r²SCAN gives Sr₂Pd₃Sb (strontium palladium antimonide) (R-3m, No. 166) a ΔE_hull of 74 meV per atom, an E_coh per atom of 3.84 eV per atom, an electronic density of states at the Fermi level N(E_F) of 0.37 per eV per atom, a band-structure Sommerfeld coefficient γ_band of 5.22 mJ/(mol K²), a crystal density of 7.78 g/cc and an energy of formation including the spin-orbit interaction of -0.757 eV per atom.
r²SCAN predicts that intermetallic Mn₂Au₆Zn (P4₂/mnm, No. 136) has a ΔE_hull of 8 meV per atom, an E_coh per atom of 3.41 eV per atom, an electronic density of states at the Fermi level N(E_F) of 0.27 per eV per atom, a band-structure Sommerfeld coefficient γ_band of 5.67 mJ/(mol K²), a crystal density of 15.1 g/cc and an energy of formation including the spin-orbit interaction of -0.261 eV per atom.